Within r2SCAN, SrAl2Sb2O7 (space group R32) (remark: signs depend on the cell's orientation) is found to have an electro-optic coefficient r11 of 0.83 pm/V and an electro-optic coefficient r41 of 0.44 pm/V.

orthorhombic SiO2 (silica) (space group C2221) was studied in r2SCAN (remark: signs depend on the cell's orientation), where its electro-optic coefficient r41 equals 0.20 pm/V, its electro-optic coefficient r63 equals 0.18 pm/V and its electro-optic coefficient r52 equals 0.16 pm/V.

I-copper tungsten sulfide was studied in r2SCAN and r2SCAN+rVV10 (remark: signs depend on the cell's orientation), where its electro-optic coefficient r41 equals -2.89 pm/V and its electro-optic coefficient r63 equals -1.88 pm/V.

swedenborgite (NaBe4SbO7) was studied in r2SCAN (remark: signs depend on the cell's orientation), where its electro-optic coefficient r33 equals 1.10 pm/V, its electro-optic coefficient r13 equals -0.46 pm/V and its electro-optic coefficient r51 equals -0.45 pm/V.

triclinic GaPO3Se (space group P1) was studied in r2SCAN (remark: signs depend on the cell's orientation), where its electro-optic coefficient r53 equals -1.54 pm/V, its electro-optic coefficient r31 equals -1.47 pm/V, its electro-optic coefficient r62 equals 1.46 pm/V, its electro-optic coefficient r21 equals 1.26 pm/V, its electro-optic coefficient r13 equals 1.17 pm/V and its electro-optic coefficient r63 equals -1.12 pm/V.

orthorhombic Mg2(PO4)Cl (space group Pna21) was studied in r2SCAN (remark: signs depend on the cell's orientation), where its electro-optic coefficient r23 equals -0.66 pm/V, its electro-optic coefficient r33 equals 0.51 pm/V, its electro-optic coefficient r42 equals -0.47 pm/V, its electro-optic coefficient r13 equals -0.05 pm/V and its electro-optic coefficient r51 equals 0.00 pm/V.

trigonal Sr2Zn2O2TeS (space group P3m1) was studied in r2SCAN (remark: signs depend on the cell's orientation), where its electro-optic coefficient r33 equals -2.39 pm/V, its electro-optic coefficient r51 equals -1.09 pm/V, its electro-optic coefficient r13 equals -0.83 pm/V and its electro-optic coefficient r22 equals 0.03 pm/V.

Within r2SCAN, monoclinic Bi4Ti3O12 (bismuth titanate) (space group Pc) (remark: signs depend on the cell's orientation) is found to have an electro-optic coefficient r53 of 1.87 pm/V, an electro-optic coefficient r31 of 1.62 pm/V, an electro-optic coefficient r21 of -0.31 pm/V and an electro-optic coefficient r11 of -0.15 pm/V.

orthorhombic AgGaSeS (space group I212121) was studied in r2SCAN (remark: signs depend on the cell's orientation), where its electro-optic coefficient r41 equals 3.60 pm/V, its electro-optic coefficient r63 equals 3.18 pm/V and its electro-optic coefficient r52 equals 2.59 pm/V.

inverse spinel magnesium indium oxide (space group P4122) was studied in r2SCAN (remark: signs depend on the cell's orientation), where its electro-optic coefficient r41 equals 0.02 pm/V.

Within r2SCAN, triclinic BaAlSi5O2N7 (space group P1) (remark: signs depend on the cell's orientation) is found to have an electro-optic coefficient r63 of 0.29 pm/V, an electro-optic coefficient r52 of 0.26 pm/V, an electro-optic coefficient r31 of 0.23 pm/V, an electro-optic coefficient r32 of -0.12 pm/V, an electro-optic coefficient r43 of -0.09 pm/V and an electro-optic coefficient r42 of -0.02 pm/V.

Within r2SCAN, BaGaAlO4 (space group C2) (remark: signs depend on the cell's orientation) is found to have an electro-optic coefficient r63 of 0.22 pm/V and an electro-optic coefficient r12 of -0.16 pm/V.